First-principles data

SrTe2Br (space group Cmcm) by r2SCAN meta-GGA -> total magnetic moment 0.00 μB/formula unit
O3SnTi (space group No. 160) by r2SCAN+rVV10 -> net moment 0.00 μB/formula unit
HfSe6VZr (space group No. 146) by SCAN+rVV10 (remark: another spin order may be lower) -> total magnetic moment 1.17 μB per formula unit
Sc3VO6 (space group R3) by DFT (PBEsol) (remark: another spin order may be lower) -> total magnetic moment 2.0 μB per formula unit
Mn3Se4 (space group Cmmm) by r2SCAN meta-GGA -> total spin moment 13.00 μB/formula unit
B2 iron monosilicide by r2SCAN meta-GGA -> net moment per formula unit 0.00 μB
gadolinium hafnate (Gd2Hf2O7) (space group No. 25) by r2SCAN meta-GGA (remark: the magnetic order is undecided) -> total magnetic moment 0.00 μB per formula unit
antiperovskite Ca3NP (space group No. 62) by r2SCAN+rVV10 -> M_tot 0.00 μB per formula unit
AsH6Si3 (space group No. 147) by r2SCAN meta-GGA -> net moment 0.00 μB/formula unit
Ruddlesden-Popper Ba3S7Zr2 (space group No. 139) by r2SCAN+rVV10 -> total spin moment 0.00 μB per formula unit
Cd2MgSb4Zn (space group No. 4) by r2SCAN meta-GGA -> net magnetic moment 0.00 μB/formula unit
BiGdO8V2 (space group No. 82) by r2SCAN meta-GGA (remark: the magnetic order is undecided) -> net magnetic moment per f.u. 7.00 μ_B